Simulation summary

| compound | symmetry | functional | constant-volume heat capacity at 50 K [J/(mol K)] | constant-volume heat capacity at 100 K [J/(mol K)] | constant-volume heat capacity at 200 K [J/(mol K)] | constant-volume heat capacity at 298 K [J/(mol K)] | constant-volume heat capacity at 600 K [J/(mol K)] | constant-volume heat capacity at 1000 K [J/(mol K)] |
|---|---|---|---|---|---|---|---|---|
| Ag2GeTeO6 | R3, no. 146 | r2SCAN meta-GGA | 49 | 91 | 153 | 191 | 231 | 242 |
| sodium lithium barium hydride NaLi2Ba3H9 | P-3m1, no. 164 | r2SCAN meta-GGA | 51 | 93 | 165 | 224 | 316 | 351 |
| Hf2CP | P6_3/mmc, no. 194 | r2SCAN meta-GGA | 17.6 | 42.8 | 71.2 | 83.6 | 95.2 | 98.0 |
| magnesium manganese telluride MgMn3Te4 | P-4m2, no. 115 | r2SCAN+rVV10 | 84.0 | 142.4 | 180.8 | 190.4 | 197.6 | 198.4 |